Computed values

Ba1 Ga1 Pt2 Sn1 (space group P4/nmm) was studied in r2SCAN, where its partial DOS of Ba 5d states at E_F per eV and Ba atom equals 0.65, its partial DOS of Pt 5d states at E_F per eV and Pt atom equals 0.34, its partial DOS of Ga 4s states at E_F per eV and Ga atom equals 0.042, its partial DOS of Ga 4p states at E_F per eV and Ga atom equals 0.92, its partial DOS of Sn 5s states at E_F per eV and Sn atom equals 0.075 and its partial DOS of Sn 5p states at E_F per eV and Sn atom equals 0.58.
Within HSE06, Mg3 S2 Se1 Te1 Zn1 (space group Pmm2) is found to have a calculated band gap of 2.42 eV.
Within r2SCAN, SrAu2ZnGa (space group I-4m2) is found to have a cell volume per atom of 21.6 Å3/atom.
Hg1 Mg1 Se2 (space group P21/m) (temperature: 300 K) was studied in r²SCAN+rVV10, where its median free path ℓ of the phonons that carry heat equals 9.3 nm, its thermal-conductivity-weighted median phonon group velocity equals 1.5 km/s and its median relaxation time τ of the heat carriers equals 7.3 ps.
Cd1 Hg2 Mg1 Te4 (space group P-42m) was studied in SCAN+rVV10, where its average electron effective mass equals 0.04 mₑ.
Within SevenNet-0 (machine-learned potential), C5 V2 W3 (space group P-6m2) is found to have a frequency of the lowest Γ-point optical mode (negative values denote imaginary frequencies) of 56.83 cm⁻¹.
Ge5 Sn3 (space group R3m) was studied in PBEsol (remark: metallic, and in good metals electrons carry most of the heat; the lattice part leaves out scattering by electrons, so may be too high), where its frequency of the lowest Γ-point optical mode (negative values denote imaginary frequencies) equals 30.68 cm⁻¹, its κ_l,avg (300 K) equals 5.820 W/m-K, its lattice thermal conductivity κ_⊥ (normal to c) at room temperature equals 7.011 W/m-K, its κ_L along the c axis at room temperature equals 3.437 W/m-K and its mean κ_lat of the monoisotopic crystal at room temperature equals 6.115 W/m-K.
Zn on Cu's site in CuMgVO4 (space group Cmcm) was studied in r²SCAN with HSE06 band edges (remark: further charges may be stable), where its zero-phonon line (ZPL) for hole capture at q = 0 equals 1.63 eV, its lattice relaxation energy for hole capture by the 0 charge state equals 0.56 eV, its average phonon energy for hole capture in charge state 0 equals 62 meV, its Huang–Rhys factor (lower bound) for hole capture in the 0 charge state equals 9.0, its classical barrier ΔE_b for non-radiative hole capture in the 0 charge state equals 0.52 eV and its PL band maximum ħω_max for radiative capture of a VBM hole in charge state 0 equals 1.07 eV.